With r2SCAN, we obtain for Hf$_{2}$MnRh (P4/mmm) a volume of the unit cell (Z = 1) of 65.09 Å³ and a volume per atom of 16.27 Å³.
Calculations on AuIn$_{2}$Sn$_{2}$Sb (R$\bar{3}$m) with r2SCAN+SOC yield a volume of the unit cell (hexagonal axes, 18 atoms) of 462.2 Å³ and a volume per atom of 25.68 Å³.
Calculations on Sr$_{3}$Ca$_{2}$Bi$_{2}$O$_{2}$ (P$\bar{4}$m2) with mBEEF yield a volume of the unit cell of 248.4 Å³ and a number of formula units Z of 1.
Calculations on In$_{2}$GaP$_{2}$Sb (P3m1) with PBEsol yield a volume of the unit cell (6 atoms) of 158.2 Å³.
With r2SCAN, we obtain for ZnAl$_{2}$ (P$\bar{3}$m1) a volume of the unit cell (6 atoms) of 92.82 Å³.
With LDA, we obtain for ZrN (P6$_{3}$/mmc) a volume of the unit cell of 48.40 Å³, a number of atoms in the cell of 4 and a volume per atom of 12.10 Å³.
With r2SCAN, we obtain for MgRuO4 (P21/c) a volume of the unit cell (Z = 2) of 126.7 Å³.
Calculations on B11 ZrAg (P4/nmm) with r2SCAN yield a volume of the unit cell (4 atoms) of 81.20 Å³.
With Hartree-Fock, we obtain for CaV$_{2}$O$_{5}$ (Cmcm) a volume of the unit cell of 470.5 Å³ and a number of formula units Z of 4.
With MACE-MPA-0 (machine-learned potential), we obtain for Zr3Ti3WN7 (Cm) a volume of the unit cell of 304.8 Å³ and a number of atoms in the cell of 28.
Calculations on BaCaScTiO6 (F-43m) with MS-B86bl yield a volume of the unit cell (40 atoms) of 536.6 Å³ and a volume per atom of 13.41 Å³.
With r2SCAN+rVV10, we obtain for YTh$_{2}$H$_{6}$ (I4/mmm) a volume of the unit cell (18 atoms) of 232.7 Å³.
With PBE, we obtain for Ba$_{2}$PdCd (Amm2) a volume of the unit cell (Z = 2) of 292.7 Å³ and a volume per atom of 36.59 Å³.
Calculations on LaCu$_{2}$HgSi (I4mm) with PET-OMat-S (machine-learned potential) yield a volume of the unit cell (Z = 2) of 194.6 Å³.
Calculations on Mg$_{2}$Sn$_{3}$O$_{8}$ (C2/m) with r2SCAN yield a volume of the unit cell (Z = 2) of 323.3 Å³.
Calculations on half-Heusler VFeSb with r2SCAN yield a volume of the unit cell of 190.3 Å³, a number of atoms in the cell of 12 and a volume per atom of 15.86 Å³.
Calculations on scheelite-type NaReO$_{4}$ with r2SCAN yield a volume of the unit cell of 330.7 Å³ and a number of formula units Z of 4.
With r2SCAN, we obtain for SrTi2SnO6 (P4/mmm) a volume of the unit cell (10 atoms) of 119.7 Å³.
With r2SCAN, we obtain for LuNiSi2 (Cmcm) a volume of the unit cell of 246.6 Å³, a number of atoms in the cell of 16 and a volume per atom of 15.41 Å³.
Calculations on NiMn2I6 (C2/m) with r2SCAN+U+rVV10 yield a volume of the unit cell (18 atoms) of 588.8 Å³.
Calculations on K$_{2}$BiSbF$_{12}$ (Cmmm) with SevenNet-0 (machine-learned potential) yield a volume of the unit cell (Z = 2) of 586.7 Å³ and a volume per atom of 18.33 Å³.
Calculations on Ni$_{3}$Cu$_{10}$Zn$_{9}$Ga$_{4}$ (R$\bar{3}$m) with r2SCAN yield a volume of the unit cell (hexagonal axes, 78 atoms) of 963.3 Å³ and a volume per atom of 12.35 Å³.
Calculations on cubic perovskite CaMnO$_{3}$ with HSE06 (remark: not the ground state) yield a volume of the unit cell of 51.48 Å³ and a number of formula units Z of 1.
With PBEsol, we obtain for Pb$_{2}$MgSnSe$_{4}$ (P2/m) a volume of the unit cell (Z = 1) of 207.2 Å³ and a volume per atom of 25.90 Å³.